TiCo2Zn in P4/mmm, no. 123 by DFT (r2SCAN) -> total magnetic moment per atom 0.00 μB/atom